Simulation summary

harmonic phonons (r2SCAN+U, with PBEsol+U's Born charges) predicts that MgMnO2 (R-3m) has an imaginary soft-mode frequency from r2SCAN with a Hubbard U correction (most negative value, 0 if none) of 0 cm^-1, an upper limit of the r²SCAN+U phonon spectrum of 640 cm^-1, an average phonon frequency (r2SCAN+U) of 329 cm^-1, an upper limit over lower limit of the lowest-frequency gap in the r2SCAN+U phonon spectrum (set to 1 without a gap) of 1, a zero-point energy (r2SCAN+U) of 61.2 meV per atom and a phonon entropy at 298 K calculated with r²SCAN+U of 72.8 J/(mol K).